Formula  Symmetry  System  Functional  Result  observed
tetragonal Tl<sub>2</sub>CdSnS<sub>4</sub>  P4/nbm  -  HSE06  calculated E<sub>g</sub> 1.5 eV  -
tetragonal UFeNiRh<sub>4</sub>  P4/mmm  -  PBE  mass density 11.61 g/cc; decomposition energy (negative if stable) 266 meV per atom; E<sub>coh</sub> 5.69 eV per atom; electronic DOS g(E<sub>F</sub>) 0.87 per eV per atom  -
rhombohedral KZrS<sub>2</sub>  R-3m  -  r²SCAN+rVV10, for the best-conducting or the mean polarisation  photon energy at which the interband ε<sub>2</sub> reaches 1 for the best-conducting or the mean polarization 2.62 eV; lowest plasmon energy for the most conductive or the average polarisation 1.76 eV  -
Ge, doped with 10^19.45 cm⁻³ Ga, grown at 700 °C  -  -  VASP (PBEsol with hybrid band edges)  log₁₀(p/cm⁻³) 19.45; acceptor ionization energy 0.00817 eV; base-10 logarithm of the equilibrium solubility in cm⁻³ 20.49; supersaturation (μ − μ<sub>sat</sub>) -0.546 eV  -
rhombohedral Pd<sub>3</sub>Pb<sub>2</sub>S<sub>2</sub>  R-3m  -  r²SCAN+rVV10  magnetic moment 0.0 μB/atom  -
monoclinic palladium phosphide sulfide (PdPS)  P2<sub>1</sub>/c  -  HSEsol  calculated E<sub>g</sub> 1.1 eV  PdPS (Pbcn): band gap 1.4 eV (single crystal, 300 to 450 K, thermal gap, twice the activation energy, resistivity vs temperature)
trigonal ZrWSi  P3m1  -  r2SCAN  V/N 18 A^3/atom  -
perovskite CdVO<sub>3</sub>  Pnma  double counting: following, kelvin: 600  PBEsol+DMFT at 600 K  minimum of the magnetic-ion character at the VBM and at the CBM (DMFT, 0 if gapless or if the gap is set by a wide band) 0.0 %  -